Calculated properties

compound & space group & method & result \\
\hline
Ni$_3$Ge$_2$ (nickel germanide) & Pmma & r²SCAN & energy above hull 10 meV/atom; cohesive energy 4.60 eV/atom; states at Fermi level 0.52 per eV per atom; unenhanced Sommerfeld coefficient 6.15 mJ/(mol K²); density 8.53 g/cm³ \\
Ca$_2$Cr$_2$O$_7$ (calcium chromium oxide) & P$\bar{1}$ & r2SCAN+U & isochoric heat capacity (50 K) 31 J/(mol K); isochoric heat capacity (100 K) 91 J/(mol K); isochoric heat capacity (200 K) 167 J/(mol K); isochoric heat capacity (298 K) 207 J/(mol K); isochoric heat capacity (600 K) 252 J/(mol K); isochoric heat capacity (1000 K) 265 J/(mol K) \\
Mg$_2$Ir$_3$PtSi$_4$ (magnesium iridium platinum silicide) & P$\bar{4}$m2 & r²SCAN & energy above hull 67 meV/atom; cohesive energy 5.62 eV/atom; states at Fermi level 0.34 per eV per atom; unenhanced Sommerfeld coefficient 8.1 mJ/(mol K²); density 9.80 g/cm³; formation energy with spin-orbit coupling -0.689 eV/atom \\
Sc4AsS3 & I4/mmm & r²SCAN & energy above hull 9 meV/atom; cohesive energy 5.47 eV/atom; states at Fermi level 0.45 per eV per atom; unenhanced Sommerfeld coefficient 8.56 mJ/(mol K²); density 3.95 g/cm³ \\